Within r2SCAN+rVV10, a cubic Nb3Pt (100)/zinc-blende BeTe (110) stack (remark: this method failed a lab check: work of separation) is found to have a work per unit area to separate the interface into two free surfaces of 1.79 J m-2.